First-principles data

Formula & Space group & Theory & Result \\
\hline
Hf4MoC3N2 & R-3m & r²SCAN & ε$_2$ at 3 eV excluding the intraband (Drude) term 8.1; ε$_2$ at 5 eV excluding the intraband (Drude) term 11 \\
ZnBeO2 & I-42d & r²SCAN+rVV10 & mass density 4.96 g/cm^3; signed distance to the hull of all other phases (positive above) 38 meV atom⁻¹; cohesive energy 5.12 eV atom⁻¹ \\